According to r2SCAN, Hf<sub>5</sub>AlPb<sub>2</sub> intermetallic (I4/mcm) has a Fermi-level DOS projected onto Hf 5d orbitals (per eV per Hf atom) of 1.08, a Fermi-level DOS projected onto Al 3p orbitals (per eV per Al atom) of 0.14, a Fermi-level DOS projected onto Pb 6s orbitals (per eV per Pb atom) of 0.010 and a Fermi-level DOS projected onto Pb 6p orbitals (per eV per Pb atom) of 0.12.
According to r2SCAN+rVV10 shifted to the HSE06 gap, the rubidium holmium yttrium telluride Rb<sub>3</sub>HoY<sub>2</sub>Te<sub>6</sub> (C2/m) has a refractive index n for 589 nm light polarised normal to (001) of 2.55, a n (E ∥ b, λ = 589 nm) of 2.80 and a refractive index n<sub>a</sub> at 589 nm of 2.80.